1. BrH6N2Na in C2/c: r2SCAN+rVV10 convex hull distance ΔE_hull 7 meV per atom, cohesive energy E_c 3.27 eV atom⁻¹, density 1.91 g/cc
2. ErPtSb in F-43m: r²SCAN (remark: 4f levels left out) convex hull distance ΔE_hull 0.0 meV per atom, density 11.55 g/cc, formation energy with SOC -1.360 eV atom⁻¹
3. Br5CeCs2 in Pnma: r2SCAN+U convex hull distance ΔE_hull 0.0 meV per atom, density 4.29 g/cc
4. GeInS4Y in P21: r2SCAN+rVV10 convex hull distance ΔE_hull 113 meV per atom, cohesive energy E_c 4.46 eV atom⁻¹, density 3.93 g/cc
5. FeNiO9P2Zn in Pnma: r2SCAN+U convex hull distance ΔE_hull 91 meV per atom, density 4.11 g/cc
6. N2O3Ti3 in Cmcm: r²SCAN convex hull distance ΔE_hull 14 meV per atom, cohesive energy E_c 6.62 eV atom⁻¹, density 3.99 g/cc
7. CuF6Mg in P312: r²SCAN convex hull distance ΔE_hull 103 meV per atom, cohesive energy E_c 3.53 eV atom⁻¹, density 3.85 g/cc
8. O8V3Zn in Iba2: r2SCAN+U convex hull distance ΔE_hull 0.0 meV per atom, density 3.89 g/cc
9. C9H6O2 in P-1: r2SCAN+rVV10 convex hull distance ΔE_hull 296 meV per atom, cohesive energy E_c 5.36 eV atom⁻¹, density 1.47 g/cc
10. Sc2OBr3 in C2/m: r2SCAN+rVV10 convex hull distance ΔE_hull 6 meV per atom, cohesive energy E_c 5.04 eV atom⁻¹, density 4.01 g/cc
11. F4HgNa in C2/m: r²SCAN convex hull distance ΔE_hull 34 meV per atom, cohesive energy E_c 2.72 eV atom⁻¹, density 5.89 g/cc, formation energy with SOC -1.881 eV atom⁻¹
12. cubic cadmium peroxide in Pa-3: r²SCAN convex hull distance ΔE_hull 177 meV per atom, cohesive energy E_c 2.92 eV atom⁻¹, density 6.39 g/cc
13. K2S4Zn3 in Ibam: r²SCAN convex hull distance ΔE_hull 0.0 meV per atom, cohesive energy E_c 3.14 eV atom⁻¹, density 3.26 g/cc
14. Br6GaLi2Sc in R3: r2SCAN+rVV10 convex hull distance ΔE_hull 67 meV per atom, cohesive energy E_c 3.48 eV atom⁻¹, density 3.82 g/cc
15. Rb3BiO3 in P213: r²SCAN convex hull distance ΔE_hull 0.0 meV per atom, cohesive energy E_c 3.34 eV atom⁻¹, density 5.03 g/cc, formation energy with SOC -1.430 eV atom⁻¹
16. C24H40O6 in P-1: r2SCAN+rVV10 convex hull distance ΔE_hull 116 meV per atom, cohesive energy E_c 4.51 eV atom⁻¹, density 1.22 g/cc